Calculated properties

Compound & Symmetry & Case & Theory & Remark & Result \\
\hline
BaNd2FeS5 & I4/mcm & - & r2SCAN & 4f levels left out & E_above_hull 17 meV/atom; crystallographic density Dx 5.07 g/cm³; non-4f contribution to the total magnetic moment 0.00 μB per formula unit \\
Y7FeBr12 & P-1 & - & r²SCAN+rVV10 & - & hole effective mass at 6° from the a axis 1.1 mₑ; hole mass 7° off the (010) normal 2.6 mₑ; hole mass 2° off the ab-plane normal 22 mₑ \\
Sr2RhPd3Ge4 & P-4m2 & - & r2SCAN & - & volume 19.5 Å3/atom \\
Au2Ge2BiSb & Pm & [001] axis strained by +1%, remaining dimensions unchanged & PBEsol & - & density of electronic states g(E) within roughly 0.2 eV on either side of the Fermi level 0.447 states/eV per atom \\
C11b Cr2Al & - & [100] axis strained by +2%, remaining dimensions unchanged & r2SCAN & - & min. optical phonon freq. at Γ (imag. as negative) 223.9 cm-1 \\
Cu2TiO4 & P-1 & - & r2SCAN & - & volume 11.7 Å3/atom \\
C8H2Br4S2 & C2/c & - & r²SCAN+rVV10 & - & ⟨V_Bader⟩(C) 10.4 Å3; ⟨V_Bader⟩(H) 6.1 Å3; ⟨V_Bader⟩(S) 22.9 Å3; ⟨V_Bader⟩(Br) 33.9 Å3 \\
ordered Mg0.75Cd0.25Te & P-43m & Mg_Cd center, in the growth regime where the defect forms most readily & r²SCAN+rVV10 with HSE06 band edges & - & formation energy at the VBM for charge state +2 0.91 eV; formation energy at the VBM for charge state 0 -0.01 eV \\
La2Co3PdAs4 & P-4m2 & - & r2SCAN & - & NN Co–As separation 2.36 angstrom; NN Pd–As separation 2.56 angstrom; NN La–As separation 3.16 angstrom \\
Rb2PtF6 & P-3m1 & - & r²SCAN0 & - & net magnetization 0.00 μ_B/atom \\
Be2GeSiN4 & Pmn21 & - & r2SCAN & - & m*_DOS,e 0.41 mₑ; hole density-of-states effective mass 2.22 mₑ; closest approach in energy of the next band to the lowest conduction band in the vicinity of the CBM 0.95 eV; electron effective mass in the lightest direction 0.28 mₑ; heaviest principal electron mass 0.60 mₑ; absolute CBM offset between spin channels 0.00 eV \\
Lu5SbBi4 & I4/m & - & MACE-MPA-0 (machine-learned potential) & - & min. optical phonon freq. at Γ (imag. as negative) 35.27 cm-1 \\
Sr3Co2TiO9 & C2 & - & HSE06 & - & calculated Eg (one spin channel) 1.79 eV \\
CaPO3 & P21/c & - & HSE06 & - & calculated Eg 6.96 eV \\
Yb3Pd2Ga9 & Immm & - & r2SCAN & - & heat of formation -0.66 eV/atom \\
InNbO4 & P2/c & Nb on In's site & HSE06 & - & zero-phonon line for hole capture in charge state +1 3.58 eV; lattice relaxation energy for hole capture by the +1 charge state 0.95 eV; mean phonon energy Eph for capture of a hole by the +1 charge state 84 meV; Huang–Rhys factor (lower bound) for hole capture in the +1 charge state 11.4; classical hole capture barrier from the configuration coordinate diagram (initial charge +1) 1.82 eV; photoluminescence peak energy for radiative recombination of a valence-band hole with the defect in charge state +1 2.63 eV \\